Calculated properties

r2SCAN+U+rVV10 gives LiTlMoCl6 (C2) a mean Bader charge on lithium atoms of 0.91 e, a mean Bader charge on thallium atoms of 0.81 e, a mean Bader charge on molybdenum atoms of 2.00 e and a mean Bader charge on chlorine atoms of -0.62 e.

r2SCAN+U predicts that Cu5F8 (C2/m) has a mean Bader charge on copper atoms of 1.17 e and a mean Bader charge on fluorine atoms of -0.73 e.

r2SCAN+U gives TlPu3O9 (P-1) a mean Bader charge on thallium atoms of 0.84 e, a mean Bader charge on plutonium atoms of 2.69 e and a mean Bader charge on oxygen atoms of -0.99 e.

r2SCAN gives SrPd2Zn9 (I41/amd) a mean Bader charge on strontium atoms of 1.37 e, a mean Bader charge on palladium atoms of -0.83 e and a mean Bader charge on zinc atoms of 0.03 e.